First-principles data

1. MnTiSb (Pnma): r2SCAN plasma frequency 1.45 eV, rms Fermi velocity 2.35 ×10⁵ m/s, resistivity times mean free path 58.6 ×10⁻¹⁶ Ω m², lowest plasma frequency 1.18 eV, highest plasma frequency 1.59 eV, resistivity times mean free path along best axis 50.2 ×10⁻¹⁶ Ω m²
2. Ga2Nb (Pnma): r2SCAN plasma frequency 2.78 eV, rms Fermi velocity 3.75 ×10⁵ m/s, resistivity times mean free path 26.2 ×10⁻¹⁶ Ω m², lowest plasma frequency 2.38 eV, highest plasma frequency 3.08 eV, resistivity times mean free path along best axis 23.4 ×10⁻¹⁶ Ω m²